Simulation summary

Cs2PbNb6Cl18 (space group R-3)
functional: r²SCAN+rVV10
electron density of states mass: 19 m_e
effective density of conduction states at 300 K: 2e+21 per cm³
distance to the next conduction band: 0.00 eV
hole mass: 8.9 m_e
hole density of states mass: 5.2 m_e
effective density of valence states at 300 K: 2.9e+20 per cm³

intermetallic MnIrCuGa (space group F-43m, #216)
functional: r²SCAN
wavelength (dip in reflectance): 410 nm
reflectance (dip in reflectance): 44 %

Na4NiTeO6 (space group P-1)
functional: r²SCAN+U
elastic constant (C11): 201 GPa
elastic constant (C12): 35.4 GPa
elastic constant (C13): 54.9 GPa
elastic constant (C22): 157 GPa
elastic constant (C23): 36.5 GPa
elastic constant (C33): 166 GPa

silver scandium telluride (AgScTe2) (space group P-3m1, #164)
functional: r²SCAN+rVV10 shifted to the HSE06 gap
refractive index at 589 nm (across c): 4.98
refractive index at 589 nm (along c): 3.78

yttrium scandium copper germanide (YSc2Cu4Ge4) (space group Immm, #71)
functional: r²SCAN
remark: metallic, and in good metals electrons carry most of the heat
bulk over shear modulus: 1.53
longitudinal sound speed: 5.66 km/s
transverse sound speed: 3.34 km/s
mean sound speed: 3.70 km/s
Debye temperature: 435 K
minimum lattice thermal conductivity: 1.1 W/(m K)

vanadium chromium germanide (V6CrGe) (space group Amm2, #38)
functional: r²SCAN
remark: metallic, and in good metals electrons carry most of the heat
bulk over shear modulus: 3.34
longitudinal sound speed: 6.42 km/s
transverse sound speed: 2.97 km/s
mean sound speed: 3.35 km/s
Debye temperature: 424 K
minimum lattice thermal conductivity: 1.2 W/(m K)

Pnma MoO3(100) on F-43m AlSb(110)
functional: r²SCAN+rVV10
work of separation: 1.02 J/m²
shortest distance across: 1.72 Å
interface dipole: 2.37 eV

ruthenium aluminum silicide (Ru2AlSi) (space group P4/mmm, #123)
functional: r²SCAN
field gradient Vzz (Ru): -0.29 ×10²¹ V/m²
field gradient's asymmetry (Ru): 0.00
quadrupole coupling size (Ru): 3.26 MHz
highest NQR line (Ru): 0.978 MHz
field gradient Vzz (Al): 0.65 ×10²¹ V/m²
field gradient's asymmetry (Al): 0.00

4H-SiC, Mg_Si-V_Si associate
functional: HSE06
remark: Mg_Si–v_Si(-3) can rearrange into a lower defect; Mg_Si–v_Si can rearrange into a lower defect; v_Si can rearrange into a lower defect
binding energy (positive if they attract) (Mg_Si(-2) + v_Si(-1) → Mg_Si–v_Si(-3)): -1.04 eV

SrGaAlS4 (space group P4/nbm), F on S's site
functional: HSE06
remark: further charges may be stable
transition level above valence band (+1/-1): 2.88 eV
transition level below conduction band (+1/-1): 0.86 eV

CaLaFe2O6 (space group P21/m)
functional: r²SCAN+U
formation energy: -2.53 eV/atom

intermetallic Mg2HfPd8 (space group C2/m, #12)
functional: r²SCAN
interband ε2 (0.5 eV): 65
interband ε2 (0.75 eV): 43
interband ε2 (1 eV): 39
interband ε2 (1.25 eV): 34
interband ε2 (1.5 eV): 28
interband ε2 (2 eV): 22

FrMnP4O12 (space group P21)
functional: r²SCAN+U
site moments (Mn): 3.36 μB

intermetallic Mg7Pt2Au2 (space group I4/mmm, #139), (001)-oriented surface
functional: r²SCAN
work function: 2.92 eV

cubic GaP, Te_P-V_P associate
functional: HSE06
remark: Te_P–v_P can rearrange into a lower defect
transition level above valence band (+2/0): 0.80 eV
transition level below conduction band (+2/0): 1.44 eV

intermetallic Mn3Mo (space group Immm, #71), -2.4% biaxial strain in the (001) plane
functional: GGA-PBEsol
lowest optical phonon at the zone centre (negative if imaginary): 131.9 cm⁻¹

In2C4As2N2H16Se7 (space group C2/c, #15)
functional: r²SCAN with spin-orbit coupling
share of Rashba's pattern in the conduction edge's spins in r2SCAN: 0.00 %
valley splitting of the valence edge in r2SCAN: 0.000 meV

HfIrAl2 (space group Cmcm)
functional: r²SCAN
interband ε2 (3 eV): 12
interband ε2 (5 eV): 9.2

NdBi2O4Br (space group P4/mmm, #123)
functional: r²SCAN
field gradient Vzz (Bi): -19.8 ×10²¹ V/m²
field gradient's asymmetry (Bi): 0.00
quadrupole coupling size (Bi): 202 MHz
highest NQR line (Bi): 33.7 MHz
field gradient Vzz (O): 7.46 ×10²¹ V/m²
field gradient's asymmetry (O): 0.87

Zr5GeSb3 (space group P63/mcm, #193)
functional: PBEsol with spin–orbit coupling
superconducting gap: 0.026 meV
London penetration depth: 91 nm
coherence length: 1900 nm
Sommerfeld coefficient with phonon enhancement: 15 mJ/(K² mol of formula units)
states of both spins at Fermi level: 0.51 per eV per atom
plasma energy: 2.5 eV

In2S3 (space group Pbam), sheet, 2 layers
functional: HSE06+D3(BJ)
calculated smallest direct gap: 2.509 eV
hole mass (harmonic mean over directions): 0.547 m_e
experiment: bulk In2S3 (β, I41/amd): smallest direct gap 2.03 eV (300 K, optical)

Ba3Au2Zn2P4 (space group P-3m1), neutral P-on-Au antisite, 33-atom cell
functional: GGA-PBEsol
density of states within about 0.4 eV of the Fermi level: 0.218 states/eV per atom

FeGe(BO3)2 (space group P-1)
functional: r²SCAN+U
hole mass (at 3° from a): 14 m_e
hole mass (at 3° from [111]): 36 m_e

CrTa11N12 (space group P-62m)
functional: PBEsol+DMFT at 600 K, paramagnetic
mass enhancement by DMFT: 1.77
electronic heat capacity coefficient γ by DMFT, per formula unit: 51.6 mJ/(mol K²)
instantaneous local moment by DMFT: 2.44 μB
lasting local moment by DMFT: 1.56 μB
paramagnet's gap by DMFT: 0.0 eV

Si (space group C2/m, #12), +2.4% biaxial strain in the (010) plane
functional: r²SCAN
hole mass (harmonic mean over directions): 0.258 m_e
energy relative to the unstrained cell: 14.88 meV/atom
mean in-plane stress, positive in tension: 4.596 GPa
experiment: unstrained Si (phase not stated): hole mass 0.56 m_e (4.2 K)

intermetallic FeCoPt2 (space group I4/mmm, #139)
functional: r²SCAN
field gradient Vzz (Fe): -1.77 ×10²¹ V/m²
field gradient's asymmetry (Fe): 0.00
field gradient Vzz (Co): -4.33 ×10²¹ V/m²
field gradient's asymmetry (Co): 0.00
quadrupole coupling size (Co): 44.0 MHz
highest NQR line (Co): 9.42 MHz

I4/mmm In(110) on F-43m BeS(110)
functional: r²SCAN+rVV10 with HSE06 band edges
remark: this method failed a lab check: a barrier's change between two metals on one substrate
electron barrier: 1.60 eV
hole barrier: 2.48 eV

gadolinium yttrium oxide (Gd11Y5O24) (space group C2, #5), neutral V_Y defect, site 2b at 0 0.93 0.5, Y-rich
functional: r²SCAN
formation energy: 13.71 eV

lithium nickel oxide (Li2NiO3) (space group C2/m, #12)
functional: HSE06
electronic permittivity: 5.93
refractive index: 2.44
birefringence: 0.604
reflectance below the gap: 0.175
electronic polarisability: 7.01 Å³ per formula unit

Ba2Mg(OH)6 (space group P21/c, #14)
functional: r²SCAN shifted to the HSE06 gap
onset of direct absorption at 1 per μm: 6.53 eV
calculated onset above band gap: 0.05 eV
onset of direct absorption at 10 per μm: 7.51 eV
direct absorption at 589 nm: 0.00 per μm
efficiency of an ideal solar cell 0.5 μm thick by direct absorption: 0.0 %

Al2CO (space group I-42d), at 300 K
functional: r²SCAN
median free path (heat carriers): 38 nm
median speed (heat carriers): 5.5 km/s
median lifetime (heat carriers): 6.4 ps

P-6m2 WC (11-20)/P41212 SiO2 (101) interface
functional: r²SCAN+rVV10
shortest distance across: 2.06 Å
interface dipole: -2.52 eV